Calculated properties

orthorhombic K3Zn(NO3)Cl4 (Pnma, No. 62)
functional: r2SCAN
valence-band separation Ev1 − Ev2: 0.00 eV

trigonal Rb3AmV2O8 (P-3m1, No. 164)
functional: r2SCAN
absolute local spin moment on Am including SOC: 5.17 μB
total spin moment (SOC included): 5.82 μB per formula unit

melt-quenched amorphous S0.46Se0.38Ga0.16
functional: r²SCAN+rVV10
remark: a learned potential made the glass
mass density (ρ): 3.443 g/cc
Young's modulus (Y): 17.170 GPa
average number of nearest neighbors per atom: 2.437
average bond length: 2.277 Å
energy of formation ΔEf: -0.176 eV/atom

trigonal Ba3Mg2Cu2P4 (P-3m1, No. 164)
functional: Hartree-Fock
volume per atom: 27.2 A^3/atom

trigonal AlGeTe3 (P-31m, No. 162)
functional: r²SCAN+rVV10
elastic stiffness constant C11: 98.1 GPa
elastic stiffness constant C12: 27.6 GPa
elastic stiffness constant C13: 8.4 GPa
elastic stiffness constant C33: 28.5 GPa
elastic stiffness constant C44: 6.5 GPa
elastic stiffness constant C15: 2.2 GPa

monoclinic HfSn2F8 (C2/m, No. 12)
functional: r²SCAN+rVV10
remark: without LO-TO splitting
highest Γ-point phonon frequency: 600 cm-1

MgNi3Sn3 (R-3)
functional: r2SCAN
product of resistivity and electron mean free path along the least favourable axis: 18.7 ×10⁻¹⁶ Ω m²

hexagonal Rb2AgAuTe2 (P-6m2, No. 187)
functional: HSE06
lowest Γ-point phonon frequency excluding acoustic modes (imaginary reported as negative): 29.69 cm-1

cubic Sc3ZrP3 (P2_13, No. 198)
functional: r2SCAN
absorption cross section per unit volume of a small sphere in water from 400 to 700 nm: 18 μm²/μm³
absorption cross section per unit volume of a small sphere in water from 700 to 1350 nm: 7.0 μm²/μm³

BaIrSb2 (Cmcm)
functional: r²SCAN+rVV10
real part of the dielectric function at 633 nm: 2.4
ε″(633 nm): 13

trigonal CdAs2 (P-3m1, No. 164)
functional: PBEsol
calculated density: 6.827 g/cc
avg. NN distance rNN: 2.692 Å
unit-cell edge length a: 3.723 Å
unit cell dimension c: 5.315 Å
average of the 6 shortest interatomic distances from the Cd site: 2.890 Å
experiment: CdAs2 (tetragonal, I4122): density 5.64 g/cm³

InGaS2 (R3m)
functional: LDA
volume per atom: 22.7 A^3/atom

trigonal Ga2Al2PBi3 (P3m1, No. 156)
functional: PET-MAD-S 1.6 (machine-learned potential)
elastic tensor component C44: 23.67 GPa
Poisson's ratio from the Hill-averaged bulk and shear moduli: 0.267
longitudinal sound velocity vl (polycrystalline): 3.749 km s⁻¹
aggregate shear-wave velocity VS: 2.113 km s⁻¹
Debye characteristic temperature from elastic data: 227.9 K

CoF2 (Fm-3m)
functional: r²SCAN+U
elastic stiffness constant C11: 286 GPa
elastic stiffness constant C12: 64.8 GPa
elastic stiffness constant C44: 26.9 GPa

orthorhombic TiIBr (Pmn2_1, No. 31)
functional: r²SCAN+U+rVV10 shifted to the HSE06 gap
computed onset–gap separation (E_onset − E_gap): 0.20 eV
photon energy hν at the 10 per micron onset of direct absorption: 3.73 eV
direct contribution to the absorption coefficient at 589 nm: 0.00 per μm
η_max of an ideal 0.5 μm thick solar cell (direct transitions only): 5.9 %

orthorhombic Li6Sr3Ta2O11 (Pmma, No. 51)
functional: r2SCAN
distance to the convex hull: 0.0 meV atom⁻¹
crystal binding energy relative to isolated atoms: 5.63 eV/atom
calculated density: 5.47 g/cc
ΔHf (incl. SOC): -2.813 eV/atom

tetragonal HfMnNiAl5 (I4mm, No. 107)
functional: r2SCAN
magnetic Curie temperature: 509 K
magnetic ordering temperature in the mean-field approximation: 637 K
Weiss temperature: 637 K
total magnon bandwidth W_mag: 134 meV

orthorhombic Cs2RhO3 (Cmcm, No. 63)
functional: r²SCAN+rVV10
Weiss temperature: -4.2 K

YAG (Y3Al5O12) (Ia-3d), Ta on Al's site, site 16a at 0 0 0
functional: DD-RSH-CAM
remark: further charges may be stable
(2+/1+) double donor level above the valence band: 5.58 eV
(2+/1+) double donor level below the conduction band: 2.57 eV
(1+/0) donor level above the valence band: 6.60 eV
(1+/0) donor level below the conduction band: 1.55 eV
(0/2-) transition level above the valence band: 7.40 eV
(0/2-) transition level below the conduction band: 0.74 eV

alpha-Mn2V2O7 (P-1)
functional: r²SCAN+U
magnetization M: 0.91 μB/atom

LaMnAl11O19 (P63mc)
functional: r²SCAN+U
distance to the convex hull: 0.0 meV atom⁻¹
calculated density: 4.37 g/cc

monoclinic Ca3Ge2P4 (P2_1/c, No. 14), (010) face, outermost layer Ca2P, subsurface P
functional: r2SCAN
scalar surface stress ½ Tr f (positive if tensile): 0.7 N/m

Ba3MgRu2O9 (P63/mmc)
functional: r²SCAN and HSE06
εs: 17.8

antifluorite-type Li2O(110) with an Au(111) overlayer
functional: r²SCAN+rVV10
remark: this method failed a lab check: a work of adhesion's change between two substrates
interfacial cleavage energy: 1.00 J/m^2
adhesion energy Wad (capped at twice the metal's surface energy): 1.00 J/m^2
Young's contact angle: 101 °